{"compound": "BiMg2InO6", "space_group": "R3", "method": "r²SCAN", "rms displacement at 298 K (Bi, c) [Å]": 0.058, "rms displacement at 298 K (Bi, perpendicular to c) [Å]": 0.055, "rms displacement at 298 K (Mg, c) [Å]": 0.077, "rms displacement at 298 K (Mg, perpendicular to c) [Å]": 0.071, "rms displacement at 298 K (In, c) [Å]": 0.067, "rms displacement at 298 K (In, perpendicular to c) [Å]": 0.062}
{"compound": "SrCaCrF7", "space_group": "Pnma", "method": "r²SCAN+U", "rms displacement at 298 K (Cr, a) [Å]": 0.087, "rms displacement at 298 K (Cr, b) [Å]": 0.081, "rms displacement at 298 K (Cr, c) [Å]": 0.076, "rms displacement at 298 K (F, a) [Å]": 0.137, "rms displacement at 298 K (F, b) [Å]": 0.125, "rms displacement at 298 K (F, c) [Å]": 0.121}
{"compound": "Mg3FeO4", "space_group": "P21/m", "method": "r²SCAN+U", "rms displacement at 298 K (Mg, a) [Å]": 0.064, "rms displacement at 298 K (Mg, b) [Å]": 0.066, "rms displacement at 298 K (Mg, c) [Å]": 0.066, "rms displacement at 298 K (Fe, a) [Å]": 0.066, "rms displacement at 298 K (Fe, b) [Å]": 0.073, "rms displacement at 298 K (Fe, c) [Å]": 0.065}
{"compound": "MgIn2TiO6", "space_group": "R3", "method": "r²SCAN", "rms displacement at 298 K (O, c) [Å]": 0.078, "rms displacement at 298 K (O, perpendicular to c) [Å]": 0.072}
{"compound": "alpha-anhydrous beryllium sulfate", "method": "r²SCAN", "rms displacement at 298 K (Be, c) [Å]": 0.088, "rms displacement at 298 K (Be, perpendicular to c) [Å]": 0.089, "rms displacement at 298 K (S, c) [Å]": 0.076, "rms displacement at 298 K (S, perpendicular to c) [Å]": 0.076, "rms displacement at 298 K (O, c) [Å]": 0.105, "rms displacement at 298 K (O, perpendicular to c) [Å]": 0.097}
{"compound": "FeAlO(PO4)", "space_group": "P21/c", "method": "r²SCAN+U", "rms displacement at 298 K (P, a) [Å]": 0.071, "rms displacement at 298 K (P, b) [Å]": 0.068, "rms displacement at 298 K (P, c) [Å]": 0.075, "rms displacement at 298 K (O, a) [Å]": 0.099, "rms displacement at 298 K (O, b) [Å]": 0.090, "rms displacement at 298 K (O, c) [Å]": 0.095}
{"compound": "Mn3RhS6", "space_group": "R-3", "method": "r²SCAN", "rms displacement at 298 K (Mn, c) [Å]": 0.096, "rms displacement at 298 K (Mn, perpendicular to c) [Å]": 0.093, "rms displacement at 298 K (Rh, c) [Å]": 0.079, "rms displacement at 298 K (Rh, perpendicular to c) [Å]": 0.087, "rms displacement at 298 K (S, c) [Å]": 0.101, "rms displacement at 298 K (S, perpendicular to c) [Å]": 0.095}
{"compound": "SrMgBiF", "space_group": "P4/nmm", "method": "r²SCAN+rVV10", "rms displacement at 298 K (Sr, c) [Å]": 0.120, "rms displacement at 298 K (Sr, perpendicular to c) [Å]": 0.104, "rms displacement at 298 K (Mg, c) [Å]": 0.128, "rms displacement at 298 K (Mg, perpendicular to c) [Å]": 0.103, "rms displacement at 298 K (Bi, c) [Å]": 0.102, "rms displacement at 298 K (Bi, perpendicular to c) [Å]": 0.101}
{"compound": "Ba2HfMoO6", "space_group": "I4/mmm", "method": "r²SCAN+U", "rms displacement at 298 K (O, c) [Å]": 0.084, "rms displacement at 298 K (O, perpendicular to c) [Å]": 0.085}
{"compound": "PbErCuSe3", "space_group": "Pnma", "method": "r²SCAN", "rms displacement at 298 K (Pb, a) [Å]": 0.198, "rms displacement at 298 K (Pb, b) [Å]": 0.179, "rms displacement at 298 K (Pb, c) [Å]": 0.152, "rms displacement at 298 K (Er, a) [Å]": 0.096, "rms displacement at 298 K (Er, b) [Å]": 0.086, "rms displacement at 298 K (Er, c) [Å]": 0.108}
{"compound": "LaMg2VN4", "space_group": "Pmn21", "method": "r²SCAN", "rms displacement at 298 K (V, a) [Å]": 0.062, "rms displacement at 298 K (V, b) [Å]": 0.068, "rms displacement at 298 K (V, c) [Å]": 0.068, "rms displacement at 298 K (N, a) [Å]": 0.085, "rms displacement at 298 K (N, b) [Å]": 0.088, "rms displacement at 298 K (N, c) [Å]": 0.090}
{"compound": "AgNiF3", "space_group": "Pnma", "method": "r²SCAN+U", "rms displacement at 298 K (F, a) [Å]": 0.125, "rms displacement at 298 K (F, b) [Å]": 0.121, "rms displacement at 298 K (F, c) [Å]": 0.115}